brannerite-type ZnV2O6 in C2/m by r2SCAN with HSE06 band edges => p-type pinning level above the valence band edge 1.75 eV, n-type doping limit (E_CBM − EF) 0.70 eV